First-principles data

Compound & Symmetry & Functional & Unit-cell volume (8 atoms) [Å³] \\
\hline
rock-salt HfC & Fm-3m & DFT (PBE) & 100.3 \\